DFT results

When rhombohedral Ta2NiCSe in R-3m is calculated with r2SCAN+rVV10, the cell volume (hexagonal axes, 30 atoms) is 449.1 Å³.